First-principles data

cobalt oxyfluoride (space group P4_12_12) by r2SCAN (remark: not the ground state) => cell volume V 116.3 Å³, number of formula units Z 4